First-principles data

At the r2SCAN level, Li₄Co intermetallic in I4/m (remark: another spin order may be lower) shows a net magnetic moment of 1.69 μB per formula unit.